First-principles data

Crystal  Space group  Theory  Result
GaRu2V2  Cmcm, #63  r²SCAN  energy above the convex hull 79 meV atom⁻¹; cohesive energy 5.36 eV atom⁻¹; D(EF) 0.37 per eV per atom; Sommerfeld constant without mass enhancement 4.40 mJ/(mol K²); ρ_calc 9.27 g/cm^3
AuPSr  P-6m2, #187  PBEsol  softest optical mode frequency at q = 0 (negative if unstable) 95.97 cm^-1; isotropically averaged linear thermal expansion coefficient (TEC) at 300 K 13.50 ppm/°C; in-plane (⊥ c) coefficient of linear thermal expansion at 300 K 11.17 ppm/°C; CTE ∥ c at 300 K 18.15 ppm/°C; Grüneisen coefficient at a temperature of 300 K 1.621; Cp(300 K) 73.05 J/(mol K)
DyRhGe  Pnma  r²SCAN  energy above the convex hull 0.0 meV atom⁻¹; D(EF) 0.40 per eV per atom; Sommerfeld constant without mass enhancement 2.85 mJ/(mol K²); ρ_calc 10.08 g/cm^3
CLa2S  R-3m, #166  r²SCAN  energy above the convex hull 70 meV atom⁻¹; cohesive energy 5.92 eV atom⁻¹; D(EF) 0.07 per eV per atom; Sommerfeld constant without mass enhancement 0.68 mJ/(mol K²); ρ_calc 5.65 g/cm^3